Simulation summary

With r2SCAN+rVV10 with HSE06 band edges, we obtain for Fm-3m PrH2(110) on Fm-3m CaS(100), fit 2 (remark: this method failed a lab check: a barrier's change between two metals on one substrate; 4f levels left out) a Schottky barrier height for electrons of 0.234 eV and a Schottky barrier height for holes of 3.16 eV.